First-principles data

Calculations on Al4 As1 P2 Sb1 (Cm, #8) with PBE yield a cell volume V of 377.6 Å³, a number of formula units Z of 2 and a volume per atom of 23.60 Å³.

Calculations on Al2 Ga1 P3 (Cc, #9) with HSE06+D3 yield a cell volume V (Z = 4) of 476.2 Å³.

Calculations on Bi2 O6 Ru1 (P42/mnm, #136) with r2SCAN yield a cell volume V of 249.1 Å³ and a number of formula units Z of 2.

Calculations on Ni2In-type Mn2Sn with PBE (remark: doubtful) yield a cell volume V of 95.76 Å³ and a number of formula units Z of 2.

With PBE, we obtain for Ag4 O7 V2 (Pbca, #61) (remark: it relaxed far from the starting structure) a cell volume V (Z = 16) of 3295 Å³.

With PBE, we obtain for Al2 In1 N3 (Cmc21, #36) a cell volume V (Z = 4) of 291.8 Å³.

With r2SCAN, we obtain for As1 Fe1 Mn3 Se3 (Cm, #8) a cell volume V of 382.4 Å³ and a number of formula units Z of 2.

With PET-MAD-S 1.6 (machine-learned potential), we obtain for Sn4 Sr3 Zn2 (C2/m, #12) a cell volume V of 512.6 Å³ and a number of atoms in the cell of 18.

Calculations on Cu1 Pd1 Rh1 Sc1 (Pmmm, #47) with r2SCAN yield a cell volume V (4 atoms) of 58.52 Å³ and a volume per atom of 14.63 Å³.

With HSE06, we obtain for Sr3Al2As3P (C2) a cell volume V (Z = 4) of 950.9 Å³.

Calculations on Cd2 P4 Pb1 Sn1 (I-4, #82) with HSEsol yield a cell volume V (Z = 2) of 406.9 Å³ and a volume per atom of 25.43 Å³.

Calculations on Ti2CoAl3 (P4mm) with PBEsol yield a cell volume V of 86.43 Å³, a number of formula units Z of 1 and a volume per atom of 14.41 Å³.

Calculations on ordered In0.5Al0.5CrO3 (R3, #146) with r2SCAN+U yield a cell volume V (hexagonal axes) of 303.9 Å³ and a number of atoms in the cell of 30.

Calculations on N3 P1 Si1 (P21, #4) with r2SCAN+rVV10 yield a cell volume V (Z = 2) of 111.1 Å³ and a volume per atom of 11.11 Å³.

Calculations on Al1 B3 N3 Sb1 (Imm2, #44) with rev-vdW-DF2 yield a cell volume V of 205.4 Å³ and a number of atoms in the cell of 16.

With r2SCAN, we obtain for FeZr2Ga2 (P4/mbm) a cell volume V (Z = 2) of 177.0 Å³ and a volume per atom of 17.70 Å³.